Computed values

## Cr3Au5 [Cmmm], (001) surface, sites: 1
RPA, on RPBE's structures results
adsorption energy of H in the RPA: -0.10 eV

## Al3 Fe1 Si2 [Pbcn, no. 60], calculated at 600 K
DFT (r2SCAN) results
cubic forces at classical thermal displacements percent of harmonic: 22
four phonon percent of heat carrying phonons scattering: 7
tunnelling percent of conductivity: 21

## Ca2SmTaO6 [P21]
DFT (r2SCAN) results
shear modulus: 69 GPa
Young's modulus: 178 GPa

## ordered In$_{0.5}$Ga$_{0.5}$N [I$\bar{4}$2d, no. 122], Si dopant on a Ga site
DD-RSH-CAM results
transition level above valence band (+1/0): 1.59 eV
transition level below conduction band (+1/0): 0.01 eV

## Ni8 Sb1 Sn2 [Immm, no. 71], tin-119 Mössbauer spectra
DFT (r2SCAN) results
isomer shift against CaSnO3 or SnO2 (Sn): 1.48 mm/s
quadrupole splitting (Sn): 0.73 mm/s
field gradient Vzz (Sn): -8.75 ×10²¹ V/m²
field gradient's asymmetry (Sn): 0.15

## KNaAgP [P21/m]
r2SCAN+rVV10 results
formation energy: -0.41 eV/atom

## ordered Na$_{0.5}$Li$_{1.5}$Si$_3$ [Pnma, no. 62]
r2SCAN+SOC results
remark: The undoped crystal's own electrons and holes change the coefficient by 10 μV/K or more up to 10¹⁸ per cm³ at 300 K, up to 10¹⁹ at 600 K and up to 10²⁰ at 900 K, and the second set's often at heavier doping and lower temperature too. Those values hang on the gap, and on giving electrons and holes the same relaxation time. r2SCAN usually makes a gap too narrow. HSE06 gives these bands a gap of 0.47 eV
undoped conductivity over relaxation time (c, 300 K): 0.016 ×10¹⁸ per Ω m s
undoped conductivity over relaxation time (c, 600 K): 0.55 ×10¹⁸ per Ω m s
undoped conductivity over relaxation time (c, 900 K): 2.1 ×10¹⁸ per Ω m s

## A-type Pr$_2$O$_3$ [P$\bar{3}$m1, no. 164], n-type carriers
hybrid DFT (HSE06) results
highest power factor over relaxation time (with a coefficient of at least 100 microvolt per K, 300 K): 6.8 ×10¹⁰ W/(m K² s)

## B2 Nb1 Ni4 [Cmmm, no. 65]
DFT (r2SCAN) results
formation energy: -0.38 eV/atom

## Ba3 In2 O4 S2 [I4/mmm, no. 139]
DFT (r2SCAN) results
field gradient Vzz (In): 5.30 ×10²¹ V/m²
field gradient's asymmetry (In): 0.00
quadrupole coupling size (In): 98.9 MHz
highest NQR line (In): 16.5 MHz
field gradient Vzz (O): 10.3 ×10²¹ V/m²
field gradient's asymmetry (O): 0.31

## CaAu4Zn2 [I4/mmm]
DFT (r2SCAN) results
shear modulus: 20 GPa
Young's modulus: 57 GPa

## Ag1 F6 K1 Se1 [P312, no. 149]
DFT (r2SCAN) results
electron mass (in the ab plane): 1.5 m_e
electron mass (along c): 3.9 m_e

## As4 Ca3 Ge2 [P2$_1$/c, no. 14], n-type carriers
r2SCAN+SOC results
remark: The undoped crystal's own electrons and holes change the coefficient by 10 μV/K or more up to 10¹⁸ per cm³ at 900 K, and the second set's often at heavier doping and lower temperature too. Those values hang on the gap, and on giving electrons and holes the same relaxation time. r2SCAN usually makes a gap too narrow. In the DFT code and without spin-orbit coupling, HSE06 gives these bands a gap of 1.22 eV
Seebeck coefficient at 900 K (doping 1e+18 per cm³): -527 μV/K
Seebeck coefficient at 900 K (doping 1e+19 per cm³): -469 μV/K
Seebeck coefficient at 900 K (doping 1e+20 per cm³): -274 μV/K
Seebeck coefficient at 900 K (doping 1e+21 per cm³): -92 μV/K

## PMCA Cu$_2$ZnSnS$_4$
LAK results
computed band gap: 0.40 eV

## Ag1 K3 [Fm$\bar{3}$m, no. 225]
DFT (r2SCAN) results
permittivity at 633 nm (ε1): -5.6
permittivity at 633 nm (ε2): 1.9

## Ta2Fe21B6 [Fm-3m]
DFT (r2SCAN) results
magnetic moment: 1.62 μB/atom